DFT results

At the GGA-PBE level, ZnCdAl4O8 (F-43m) shows a volume of the unit cell of 579.5 Å³, a number of formula units Z of 4 and a volume per atom of 10.35 Å³.
According to r²SCAN, LaTiC (Pmmn) has a volume of the unit cell (6 atoms) of 125.8 Å³.